First-principles data

Li2Ag4Be3Ge3S12 (Pc), Ga on Ge's site; r2SCAN, against HSE06's band edges; dopant acceptor level above the valence-band top: 0.75 eV; defect's deepest level, from the nearer band edge: 0.75 eV